Simulation summary

β-Al1.5In0.25Ga0.25O3/β-Al1.5In0.5O3 interface, strained to β-Ga2O3 (001) | a dielectric-dependent hybrid+SOC | electron barrier from the first layer into the second -0.046 eV | computed first layer's gap 6.210 eV | computed second layer's gap 6.107 eV
Pd15PtSn4 (P4/mmm) | DFT-r2SCAN | shear modulus 56 GPa | Young's modulus 151 GPa